crystal & symmetry & theory & remark & result & experiment \\
\hline
CoLa$_3$SiS$_7$ & P6$_3$, no. 173 & r2SCAN and HSE06 & - & high-frequency dielectric constant ε$_∞$ 6.32; ionic dielectric constant ε$_{ion}$ 9.72; real part of the refractive index 2.51; linear birefringence 0.018; reflectivity below the band gap 0.186; electronic polarizability volume 40.7 Å³ per formula unit & - \\
HgIn2Te4 & I-42m & revPBE & - & high-frequency dielectric constant ε$_∞$ 10.8 & electronic permittivity 8.57 (defect stannite, single crystal, in the basal plane, 300 K, infrared reflectivity) \\
SrS3 & Aea2 & HSE06 & - & high-frequency dielectric constant ε$_∞$ 4.59; real part of the refractive index 2.14; linear birefringence 0.086; reflectivity below the band gap 0.132; electronic polarizability volume 12.8 Å³ per formula unit & - \\
AlScLa$_2$S$_6$ & P2$_1$/c, no. 14 & r²SCAN & - & high-frequency dielectric constant ε$_∞$ 7.08; ionic dielectric constant ε$_{ion}$ 14.7; real part of the refractive index 2.66; linear birefringence 0.046; reflectivity below the band gap 0.206; electronic polarizability volume 34.8 Å³ per formula unit & - \\
paraelectric SbSI & Pnma, no. 62 & HSEsol & - & high-frequency dielectric constant ε$_∞$ 8.88 & SbSI (phase not stated): electronic permittivity 10 (along c, 295 K) \\
BeCN$_2$ & I$\bar{4}$m2, no. 119 & r²SCAN & - & high-frequency dielectric constant ε$_∞$ 3.49; ionic dielectric constant ε$_{ion}$ 2.91; real part of the refractive index 1.87; linear birefringence 0.648; reflectivity below the band gap 0.092; electronic polarizability volume 4.09 Å³ per formula unit & - \\
Zn$_3$CdSe$_4$ & P$\bar{4}$3m, no. 215 & HSE06 & - & high-frequency dielectric constant ε$_∞$ 6.07; real part of the refractive index 2.46; linear birefringence 0.000; reflectivity below the band gap 0.179; electronic polarizability volume 29.0 Å³ per formula unit & - \\
In$_2$MnSe$_2$S$_2$ & C2, no. 5 & r2SCAN+rVV10 and PBEsol+U & - & high-frequency dielectric constant ε$_∞$ 6.77; ionic dielectric constant ε$_{ion}$ 3.20; real part of the refractive index 2.60; linear birefringence 0.064; reflectivity below the band gap 0.198; electronic polarizability volume 28.7 Å³ per formula unit & - \\
FeCuAgF$_6$ & C2/c, no. 15 & HSE06 & - & high-frequency dielectric constant ε$_∞$ 2.51; real part of the refractive index 1.58; linear birefringence 0.076; reflectivity below the band gap 0.051; electronic polarizability volume 9.92 Å³ per formula unit & - \\
ZrPb$_2$Tl$_2$O$_5$ & C2/m, no. 12 & r2SCANh & - & high-frequency dielectric constant ε$_∞$ 6.75; lowest zone-center optical phonon frequency -85 1/cm; highest Γ-point phonon frequency including LO–TO splitting 606 1/cm & - \\
orthorhombic KHo2CuSe4 & Cmcm, orthorhombic & r2SCAN and r2SCAN+rVV10 & - & high-frequency dielectric constant ε$_∞$ 6.57; ionic dielectric constant ε$_{ion}$ 8.10; real part of the refractive index 2.56; linear birefringence 0.204; reflectivity below the band gap 0.193; electronic polarizability volume 30.7 Å³ per formula unit & - \\
Ag3VO4 & C2/c & HSE06 & - & high-frequency dielectric constant ε$_∞$ 4.88; real part of the refractive index 2.21; linear birefringence 0.097; reflectivity below the band gap 0.142; electronic polarizability volume 15.6 Å³ per formula unit & - \\
Pb$_5$S$_2$I$_6$ & C2/m, no. 12 & HSE06 & - & high-frequency dielectric constant ε$_∞$ 6.80; real part of the refractive index 2.61; linear birefringence 0.186; reflectivity below the band gap 0.199; electronic polarizability volume 73.1 Å³ per formula unit & - \\
α-CaSiN$_2$ & - & HSE06 & - & high-frequency dielectric constant ε$_∞$ 4.42; real part of the refractive index 2.10; linear birefringence 0.013; reflectivity below the band gap 0.126; electronic polarizability volume 6.14 Å³ per formula unit & - \\
Al$_2$Ag$_2$Te$_3$S & C2, no. 5 & HSE06 & - & high-frequency dielectric constant ε$_∞$ 6.74; real part of the refractive index 2.60; linear birefringence 0.060; reflectivity below the band gap 0.197; electronic polarizability volume 34.6 Å³ per formula unit & - \\
alpha-Co$_2$SiO$_4$ & - & HSE06 & - & high-frequency dielectric constant ε$_∞$ 3.45; real part of the refractive index 1.86; linear birefringence 0.054; reflectivity below the band gap 0.090; electronic polarizability volume 7.96 Å³ per formula unit & Co2SiO4 (beta (modified spinel), Imma): refractive index 1.93 (at 589 nm, middle principal value) \\
Cu$_2$Ba$_3$K$_2$Sb$_2$S$_{10}$ & C2/m, no. 12 & HSE06 & - & high-frequency dielectric constant ε$_∞$ 5.30; real part of the refractive index 2.30; linear birefringence 0.277; reflectivity below the band gap 0.156; electronic polarizability volume 66.9 Å³ per formula unit & - \\
Ti$_2$CrSr$_3$O$_9$ & C2/m, no. 12 & HSE06 & - & high-frequency dielectric constant ε$_∞$ 5.49; real part of the refractive index 2.34; linear birefringence 0.112; reflectivity below the band gap 0.162; electronic polarizability volume 25.1 Å³ per formula unit & - \\
UNa$_4$O$_5$ & I4/m, no. 87 & HSE06 & - & high-frequency dielectric constant ε$_∞$ 3.12; real part of the refractive index 1.77; linear birefringence 0.046; reflectivity below the band gap 0.077; electronic polarizability volume 12.9 Å³ per formula unit & - \\
HfBaF$_6$ & Cmme, no. 67 & HSE06 & - & high-frequency dielectric constant ε$_∞$ 2.33; real part of the refractive index 1.53; linear birefringence 0.017; reflectivity below the band gap 0.043; electronic polarizability volume 8.70 Å³ per formula unit & - \\
K$_3$NbO$_8$ & I$\bar{4}$2m, no. 121 & r²SCAN & - & high-frequency dielectric constant ε$_∞$ 2.67; ionic dielectric constant ε$_{ion}$ 7.73; real part of the refractive index 1.63; linear birefringence 0.005; reflectivity below the band gap 0.058; electronic polarizability volume 15.3 Å³ per formula unit & - \\
K$_3$CrO$_6$H$_6$ & R$\bar{3}$c, no. 167 & r2SCAN+U and HSE06 & has imaginary modes & high-frequency dielectric constant ε$_∞$ 2.48; real part of the refractive index 1.58; linear birefringence 0.052; reflectivity below the band gap 0.050; electronic polarizability volume 14.3 Å³ per formula unit; highest polar LO phonon frequency 3789 1/cm & - \\
SiO$_2$ & I$\bar{4}$2d, no. 122 & r²SCAN & - & high-frequency dielectric constant ε$_∞$ 2.21; lowest zone-center optical phonon frequency -51 1/cm; highest Γ-point phonon frequency including LO–TO splitting 1273 1/cm & SiO2 (amorphous): electronic permittivity 2.15 (high-frequency dielectric constant) \\
RbGeIO$_6$ & P312, no. 149 & HSE06 & - & high-frequency dielectric constant ε$_∞$ 2.79; real part of the refractive index 1.67; linear birefringence 0.212; reflectivity below the band gap 0.063; electronic polarizability volume 12.6 Å³ per formula unit & - \\
TlCoF3 & Pm-3m & HSE06 & - & high-frequency dielectric constant ε$_∞$ 3.18; real part of the refractive index 1.78; linear birefringence 0.000; reflectivity below the band gap 0.079; electronic polarizability volume 7.11 Å³ per formula unit & - \\
Ta$_2$ZnO$_6$ & Imm2, no. 44 & r²SCAN & - & high-frequency dielectric constant ε$_∞$ 5.10; ionic dielectric constant ε$_{ion}$ 82.2; real part of the refractive index 2.26; linear birefringence 0.142; reflectivity below the band gap 0.149; electronic polarizability volume 14.9 Å³ per formula unit & - \\
SrBON & P2$_1$/c, no. 14 & HSE06 & - & high-frequency dielectric constant ε$_∞$ 3.40; real part of the refractive index 1.84; linear birefringence 0.125; reflectivity below the band gap 0.088; electronic polarizability volume 5.42 Å³ per formula unit & - \\
In$_2$BaSe$_4$ & Fddd, no. 70 & HSEsol & - & high-frequency dielectric constant ε$_∞$ 5.68 & - \\
β-Co$_2$As$_2$O$_7$ & C2/m, no. 12 & HSE06 & - & high-frequency dielectric constant ε$_∞$ 3.85; real part of the refractive index 1.96; linear birefringence 0.329; reflectivity below the band gap 0.105; electronic polarizability volume 15.3 Å³ per formula unit & - \\
Ni$_9$O$_{10}$ & P$\bar{1}$, no. 2 & HSE06 & - & high-frequency dielectric constant ε$_∞$ 5.87; real part of the refractive index 2.42; linear birefringence 0.184; reflectivity below the band gap 0.173; electronic polarizability volume 26.4 Å³ per formula unit & - \\
V$_2$Ti$_4$Bi$_3$K$_3$O$_{18}$ & P2, no. 3 & HSE06, on the structure from r2SCAN & - & high-frequency dielectric constant ε$_∞$ 4.58 & - \\
Mn$_2$Sr$_2$O$_4$Se & Pnma, no. 62 & HSE06 & - & high-frequency dielectric constant ε$_∞$ 4.39; real part of the refractive index 2.09; linear birefringence 0.211; reflectivity below the band gap 0.125; electronic polarizability volume 19.4 Å³ per formula unit & - \\